Calculated properties

[DFT (PBEsol)] Sc4PtIn3(110) slab (P4/mmm), film thickness 9.1 Å (remark: doubtful): density of electronic states g(E) within roughly 0.2 eV on either side of the Fermi level = 0.711 states/eV per atom
[r2SCAN and r2SCAN+rVV10] GaAlSb2 (P-4m2): maximum Pockels coefficient r_max = 3.91 pm/V, maximum electro-optic figure of merit n³r = 170 pm/V, highest n³r normalized by the relative permittivity in the field direction = 12.5 pm/V
[r2SCAN+rVV10] Os(NH3)4(NO)Cl3 (I4mm): formation enthalpy = -0.59 eV per atom
[r2SCAN meta-GGA] La2AgGa (P4/mmm): La 5d partial density of states at the Fermi level per eV per La atom = 0.72, La 4f partial density of states at the Fermi level per eV per La atom = 0.098, Ag 4d partial density of states at the Fermi level per eV per Ag atom = 0.041, Ga 4s partial density of states at the Fermi level per eV per Ga atom = 0.030, Ga 4p partial density of states at the Fermi level per eV per Ga atom = 0.44
[HSE06 + SOC] Ca2MgAsP (Cmc21), holes: thermopower at 600 K for a doping level of 1e+18 cm⁻³ = 638 μV K⁻¹, thermopower at 600 K for a doping level of 1e+19 cm⁻³ = 441 μV K⁻¹, thermopower at 600 K for a doping level of 1e+20 cm⁻³ = 252 μV K⁻¹, thermopower at 600 K for a doping level of 1e+21 cm⁻³ = 109 μV K⁻¹
[r2SCAN+rVV10] C2H3Cl3 (Pnma): electron effective mass along c = 1.2 m_e, me*[010] = 1.4 m_e, effective electron mass in the a direction = 2.8 m_e
[r2SCAN+rVV10] InP (P42/mnm): electron effective mass for density of states calculations = 0.093 m_e, effective conduction band density of states (300 K) = 7.1e+17 per cm³, E_CB2 − E_CB1 = 0.55 eV, effective hole mass = 0.70 m_e, mdh* = 1.4 m_e, effective DOS Nv (T = 300 K) = 4.3e+19 per cm³ [observed: InP (F-43m): hole mass 0.4 m_e (298 K)]
[r2SCAN+rVV10] cubic ZnSe(100)/cubic GaAs(100), coincidence cell 2: closest approach of atoms across the junction = 2.39 Å